Simulation summary

Al2SnO5 (#63)
functional: r2SCANh
net magnetic moment: 0.00 μB per formula unit

Ba2LaRuO6 (#148)
functional: mBJ
remark: not the ground state
total magnetic moment: 3.0 μB/formula unit